Computed values

At the DFT (LDA) level, Ti3Co2In3 (space group P-62m) shows a density of states within about 0.2 eV of the Fermi energy of 0.594 states/eV per atom.